Task: estimate the r2SCAN meta-GGA result for orthorhombic MgZn3STeSe2 (space group Pmm2, orthorhombic).
Answer: highest Γ-point phonon frequency of the simulation cell 307.3 1/cm and formation energy referenced to the Pmm2 phases of MgZn3SSe3 and MgZn3STe3 14.80 meV/atom

Task: estimate the MACE-MPA-0 (machine-learned potential) result for tetragonal Ba2Ca3Bi2O2 (space group P-4m2, tetragonal).
Answer: highest Γ-point phonon frequency of the simulation cell 398.2 1/cm

Q: What does r2SCAN meta-GGA give for Ag2CdZn3Al2S8 (space group P1)?
A: The highest Γ-point phonon frequency of the simulation cell is 449.3 1/cm.

Q: What does HSE06 hybrid DFT give for tetragonal Co4SiGe (space group P4/mmm, tetragonal) (remark: doubtful: the run may have ended in a false, metastable or unconverged electronic or spin state)?
A: The highest Γ-point phonon frequency of the simulation cell is 460.4 1/cm.

Q: What does r2SCAN meta-GGA give for monoclinic CsRbOsO2F4 (space group Cm, monoclinic)?
A: The highest Γ-point phonon frequency of the simulation cell is 950.9 1/cm and the formation energy referenced to the C2/m phases of Rb2OsO2F4 and Cs2OsO2F4 is 7.016 meV/atom.

Task: estimate the MACE-MPA-0 (machine-learned potential) result for rhombohedral NbTaCo3Ag (space group R3m, rhombohedral).
Answer: highest Γ-point phonon frequency of the simulation cell 328.5 1/cm

Task: estimate the SOGGA result for PbGeSn2S3Se (space group Pm).
Answer: highest Γ-point phonon frequency of the simulation cell 231.4 1/cm and formation energy referenced to the Pm phases of Pb2Sn2S3Se and Ge2Sn2S3Se 20.39 meV/atom

Task: estimate the DFT (PBEsol) result for rhombohedral AuCrS2 (space group R-3m, rhombohedral) ((10-10) biaxial strain, ε = +1%).
Answer: highest Γ-point phonon frequency of the simulation cell 410.1 1/cm, largest atomic spin magnetic moment 2.677 Bohr magnetons, total energy per atom referenced to zero strain 2.589 meV/atom and direction-averaged in-plane stress σip (positive for tension) 2.250 GPa

Task: estimate the r²SCAN+D3(BJ) result for La2TeSeCl2 (space group Pmm2).
Answer: highest Γ-point phonon frequency of the simulation cell 213.9 1/cm

Task: estimate the MACE-MPA-0+D3(BJ) (machine-learned potential) result for rhombohedral LiBaSr3Bi3O12 (space group R-3m, rhombohedral).
Answer: highest Γ-point phonon frequency of the simulation cell 723.1 1/cm